First-principles data

At the r2SCAN level, intermetallic Hf4NiPd7Pb4 (P-43m, cubic) shows a unit cell volume of 289.2 Å³ and a number of formula units Z of 1.

According to r2SCAN, silver indium disulfide (R-3m, rhombohedral) has a unit cell volume (hexagonal axes) of 239.3 Å³, a number of formula units Z of 3 and a volume per atom of 19.94 Å³.